Simulation summary

[r2SCAN meta-GGA] Cr₄Ga₃Mn₂N₃ (C2/c, no. 15): volume = 11.8 Å³ per atom
[r²SCAN+rVV10] C₁₂H₁₅N₃O₇S (P2₁, no. 4): volume = 8.9 Å³ per atom
[r2SCAN meta-GGA] CGeSi₅Sn (P222, no. 16), uniaxial strain ε = +3% along [001]: volume = 19.2 Å³ per atom
[PET-MAD-S 1.6 (machine-learned potential)] ScTeY (P4/nmm, no. 129): volume = 25.2 Å³ per atom